Calculated properties

LaMgAgIn intermetallic in F-43m, #216 by r2SCAN meta-GGA → E_hull 53 meV/atom, cohesion energy 3.14 eV/atom, DOS at the Fermi level 0.41 per eV per atom, bare Sommerfeld coefficient 3.84 mJ/(mol K²), density 6.42 g/cm³
NaPt5Ge2 in Immm by r2SCAN meta-GGA → E_hull 11 meV/atom, cohesion energy 5.10 eV/atom, DOS at the Fermi level 0.32 per eV per atom, bare Sommerfeld coefficient 6.00 mJ/(mol K²), density 13.91 g/cm³, formation energy E_f calculated with spin–orbit coupling (SOC) -0.413 eV/atom